A vanadium-for-hafnium substitution in barium hafnium oxide (Ba2Hf3O8) in C2/m (Wyckoff site 4h, x = 0, y = 0.26, z = 0.5) was studied in HSE06 hybrid DFT, where its ε(0/+) − E_v equals 2.39 eV, its E_c − ε(0/+) equals 3.31 eV, its ε(-/0) − E_v equals 3.39 eV, its E_c − ε(-/0) equals 2.32 eV, its ε(2-/-) − E_v equals 4.56 eV and its E_c − ε(2-/-) equals 1.14 eV.
the Ce-Sn compound CeSn3 in Pm-3m was studied in r2SCAN meta-GGA, where its spin magnetic moment μ_S on the cerium atom equals 0.94 Bohr magnetons.
Within PET-MAD-S 1.6+D3(BJ) (machine-learned potential), LaFClI in R3m (-1.5% isotropic strain within the (0001) plane) (remark: without LO-TO splitting) is found to have a highest phonon wavenumber at q = 0 (without LO–TO splitting) of 320 cm-1.
A cadmium self-interstitial in ordered Cd0.5Zn0.5Se in I-42d was studied in r2SCAN+rVV10 with HSE06 band edges (remark: further charges may be stable), where its number of unpaired electrons per defect of charge +2 equals 0.00 and its number of unpaired electrons per defect of charge +1 equals 1.
Within r2SCAN with spin–orbit coupling, Sn2VF6 in C2/m is found to have an orbital magnetic moment of vanadium with spins along the b axis of -0.027 Bohr magnetons.
magnesium mercury zinc selenide (Mg2HgZn2Se5) in I-4m2 was studied in r2SCAN+rVV10, where its a-axis lattice thermal conductivity at 300 K (r2SCAN, phonon BTE) equals 3.23 W m-1 K-1, its BTE-calculated b-direction phonon thermal conductivity κ_ph at 300 K in r2SCAN equals 3.23 W m-1 K-1, its phonon thermal conductivity along the c axis at 300 K from r2SCAN Boltzmann transport calculations equals 0.96 W m-1 K-1, its phonon mean free path at which the normalized cumulative κ_L reaches 0.5 (BTE with r2SCAN, T = 300 K) equals 14.0 nm, its directionally averaged lattice thermal conductivity κ_l at 300 K for a monoisotopic composition (Peierls–Boltzmann equation, r2SCAN) equals 2.56 W m-1 K-1 and its Γ_4ph/Γ_total of heat-carrying phonons at 300 K (r2SCAN, BTE) equals 24.2 %.
Ba2SiN2 in Cmce was studied in r2SCAN with spin–orbit coupling (remark: The undoped crystal's own electrons and holes change the coefficient by 10 μV/K or more up to 10²⁰ per cm³ at 300 K, up to 10²⁰ at 600 K and up to 10²¹ at 900 K, and the second set's often at heavier doping and lower temperature too. Those values, of which some even have their sign reversed, hang on the overlap, and on giving electrons and holes the same relaxation time. r2SCAN can close a real gap), where its σ_c/τ (undoped, 300 K) equals 5.8 ×10¹⁸ per Ω m s, its σ_c/τ (undoped, 600 K) equals 9.7 ×10¹⁸ per Ω m s and its σ_c/τ (undoped, 900 K) equals 12 ×10¹⁸ per Ω m s.
the Mg-Ir-Al compound Mg2Ir2Al3 in C2/m was studied in r2SCAN meta-GGA, where its width of the hyperbolic frequency range equals 0.00 eV and its avg. Im ε_inter for λ from 800 to 2500 nm equals 35.
Sc2SbO in Pmmn was studied in r2SCAN meta-GGA, where its orbital-resolved DOS at E_F for Sc 3d (eV⁻¹ per Sc atom) equals 0.70, its orbital-resolved DOS at E_F for Sb 5s (eV⁻¹ per Sb atom) equals 0.006, its orbital-resolved DOS at E_F for Sb 5p (eV⁻¹ per Sb atom) equals 0.081 and its orbital-resolved DOS at E_F for O 2p (eV⁻¹ per O atom) equals 0.029.
the Sr-Ca-Ga-Al compound SrCa2Ga2Al2 in R-3m was studied in r2SCAN meta-GGA, where its imaginary dielectric function ε_2 (interband only) at 3 eV equals 11 and its imaginary dielectric function ε_2 (interband only) at 5 eV equals 5.2.
Within r2SCAN meta-GGA, the Sr-Au-In compound Sr12Au6In in Im-3 is found to have an Au 5d PDOS per atom integrated over occupied states of 9.9, a band center ε_5d − E_F of occupied Au states of -4.76 eV, an In 5s PDOS per atom integrated over occupied states of 1.7, a band center ε_5s − E_F of occupied In states of -4.80 eV, an In 5p PDOS per atom integrated over occupied states of 3.6 and a band center ε_5p − E_F of occupied In states of -0.80 eV.
Within HSE06 hybrid DFT, silver vanadium fluoride (AgVF5) in C2/c is found to have a calculated electronic band gap of 2.36 eV.
marcasite-type ruthenium diantimonide in Pnnm was studied in perturbation theory (r2SCAN), where its high-frequency dielectric constant ε_∞ used in the AMSET calculation equals 21.6.
As measured, SnTe (Fm-3m) has a bulk modulus of 44.7 GPa (cubic, single crystal, 150 K, from single-crystal elastic constants). Within r2SCAN+rVV10, Reuss's bound at 300 K, rock-salt stannous telluride is found to have a Reuss-averaged bulk modulus B_R at 300 K (r2SCAN+vdW) of 42.7 GPa.
sulvanite Cu3VS4 in P-43m was studied in revTPSS, where its enthalpy of formation equals -0.50 eV/atom.
Within HSE06 with spin–orbit coupling, holes in strontium nitride bromide in R-3m (remark: The holes are so heavy that they may hop rather than move in bands, which the calculation assumes) is found to have a peak relaxation-time-normalized power factor at 300 K of 15 ×10¹⁰ W/(m K² s), a peak relaxation-time-normalized power factor at 600 K of 22 ×10¹⁰ W/(m K² s) and a peak relaxation-time-normalized power factor at 900 K of 25 ×10¹⁰ W/(m K² s).